DFT results

rev-vdW-DF2 predicts that Ba6SbB3S12 (P2_1/c) has a volume of the unit cell (Z = 4) of 2218 Å³.
r2SCAN+rVV10 predicts that NdRhO3 (Pnma) has a unit cell volume of 477.6 Å³, a number of atoms in the cell of 40 and a volume per atom of 11.94 Å³.
PET-OMAD-S (machine-learned potential) gives PdK2H4 (I4/mmm) a unit cell volume of 252.1 Å³, a number of atoms in the cell of 14 and a volume per atom of 18.01 Å³.
r2SCAN predicts that KMgBO3 (P213) has a conventional cell volume (24 atoms) of 316.3 Å³ and a volume per atom of 13.18 Å³.